DFT results

crystal & method & remark & result \\
\hline
P212121 Rb2S5(001) on P63mc CdS(10-10) & r2SCAN+rVV10 & - & work of separation 0.35 J/m²; shortest distance across 2.63 Å; interface dipole -1.25 eV \\
Pd(111)/monoclinic tungsten trioxide-structured WO$_3$(−101) stack & r2SCAN+rVV10 & this method failed a lab check: a work of adhesion's change between two substrates & work of separation 0.550 J/m²; work of adhesion (at most twice the metal's surface energy) 0.555 J/m²; contact angle 135 degrees \\
P6322 Ni3N(0001) on Pm-3m KMgF3(100) & r2SCAN+rVV10 & this method failed a lab check: work of separation & work of separation 0.58 J/m² \\
P63/mmc BN(0001) on Fm-3m GeTe(100) & r2SCAN+rVV10 & - & work of separation 0.34 J/m²; shortest distance across 3.60 Å; interface dipole -0.29 eV \\
NaCl(100)/AgCuS(110), coincidence cell 2 & r2SCAN+rVV10 & - & work of separation 0.456 J/m²; shortest distance across 2.34 Å; interface dipole -0.847 eV \\
Cmcm Pd3S(001) on R-3m As(0001) & r2SCAN+rVV10 & - & work of separation 1.56 J/m²; shortest distance across 2.35 Å \\
W(110)/Mn5Si3-structured Ti$_5$Si$_3$(10−10) stack & r2SCAN+rVV10 & - & work of separation 4.84 J/m²; work of adhesion (at most twice the metal's surface energy) 4.84 J/m²; contact angle 76 degrees; spacing 1.97 Å \\
F-43m ZnSe(110) on F-43m BP(110) & r2SCAN+rVV10 & - & work of separation 0.936 J/m²; shortest distance across 2.08 Å; interface dipole -0.922 eV \\
Cu(110)/t-HfO$_2$(100), coincidence cell 2 & r2SCAN+rVV10 & this method failed a lab check: work of separation & work of separation 1.87 J/m² \\
KrF$_2$(101)/BaSiO$_3$(001) & r2SCAN+rVV10 & - & work of separation 0.306 J/m²; shortest distance across 2.40 Å; interface dipole 1.91 eV \\
Zr(0001) on BaF2(110) (fluorite structure) & r2SCAN+rVV10 & this method failed a lab check: a work of adhesion's change between two substrates & work of separation 0.89 J/m²; work of adhesion (at most twice the metal's surface energy) 0.89 J/m²; contact angle 123 degrees \\
NiTe$_2$(0001)/BaPdS$_2$(010) & r2SCAN+rVV10 & this method failed a lab check: work of separation & work of separation 0.443 J/m² \\
Sn(100)/Co2Si-structured Ni$_2$Si(100) stack & r2SCAN+rVV10 & - & work of separation 2.15 J/m²; work of adhesion (at most twice the metal's surface energy) 1.19 J/m²; contact angle 0 degrees; spacing 1.72 Å \\
In(101)/AgAlS$_2$(101) & r2SCAN+rVV10 & this method failed a lab check: work of separation & work of separation 0.84 J/m² \\
Nb$_2$C(100)/BiTaO$_4$(100) & r2SCAN+rVV10 & this method failed a lab check: work of separation & work of separation 3.08 J/m² \\
PbTe(110)/GaAs(110) & r2SCAN+rVV10 & - & work of separation 0.392 J/m²; shortest distance across 2.62 Å; interface dipole -0.592 eV \\